crystal  symmetry  theory  HSE06 hole complexity factor  mh* in the lightest direction (HSE06) [m0]  maximum effective mass of holes over all directions with the HSE06 hybrid functional [m0]  smallest HSE06 direct gap between the top two valence bands near the band edge [eV]  assured hole Fermi surface complexity factor (HSE06)  assured m*_DOS,h (HSE06) [m0]
Mg9Sb2AsN3  #123  HSE06  1.3  0.29  0.88  0.04  1.3  0.44
GeAs2S6  #146  HSE06  6.0  1.47  2.07  0.35  5.7  4.60